DFT results

Co₂Cu₄AgAl [Pmm2] / r2SCAN (remark: another spin order may be lower) / net magnetic moment 3.14 μB/formula unit
ZrTi2C2 [R-3m] / r2SCAN / total magnetic moment 0.00 μB per formula unit
SrV₄O₁₀ [P-1] / r2SCAN+rVV10 (remark: the magnetic order is undecided) / magnetic moment per formula unit 2.00 μB
NaAgRuCl6 [P312] / HSE06 (remark: another spin order may be lower) / net magnetic moment 2.00 μB per formula unit
HfGe [P2₁3] / r2SCAN / magnetic moment per formula unit 0.00 μB
SmSF [P4/nmm] / r2SCAN (remark: other calculations of this phase find no net moment) / magnetic moment per formula unit 5.00 μB
ZrFeRh₂ [Fm-3m] / r2SCAN / magnetic moment per formula unit 4.0 μB
GdY₃Al₄O₁₂ [Pm] / PBEsol (remark: another spin order may be lower) / net magnetic moment 7.0 μB per formula unit
ThCr2Si2-type HoIr₂Si₂ / r2SCAN (remark: 4f moments left out) / total spin moment 0.00 μB/formula unit
RhSbS [P213] / r2SCAN / total spin moment per formula unit 0.00 μB
Na₂CuAs [Cmcm] / r2SCAN / net magnetic moment 0.00 μB/formula unit
Ge₂Sb₂Te₄Se [P-3m1] / r2SCAN+D4 / total spin moment 0.00 μB/formula unit
HfCo₅ [F-43m] / r2SCAN / magnetic moment 7.75 μB per formula unit
PTeO₃F₃ [P2₁/c] / r2SCAN / total magnetic moment 0.00 μB per formula unit
CdCuO₂ [I-42d] / r2SCAN (remark: another spin order may be lower) / magnetic moment per formula unit 1.00 μB
Rb₂CePuSe₄ [P2/m] / r2SCAN+rVV10 / magnetic moment per formula unit 6.0 μB
Rb6SiH3I5 [P3m1] / r2SCAN+rVV10 / total magnetic moment per formula unit 0.00 μB
Mo₃O₈(NO₃)₂ [Imm2] / rev-vdW-DF2 / net magnetic moment 0.00 μB per formula unit
Tl₂HgSnTe₄ [I-42m] / r2SCAN+rVV10 / magnetic moment 0.00 μB per formula unit
Sc₃TiPd₄ [I4/mmm] / r2SCAN / net moment per formula unit 0.62 μB
SrPd₂Si₂ [I4/mmm] / PBEsol / total spin moment 0.00 μB per formula unit
RuSi₄P₄ [P1] / r2SCAN+rVV10 / magnetic moment 0.00 μB per formula unit
NaLuW₂O₈ [P-3m1] / r2SCAN / magnetic moment per formula unit 0.00 μB
V₆WCr₂ [P-1] / r2SCAN / magnetic moment 0.00 μB per formula unit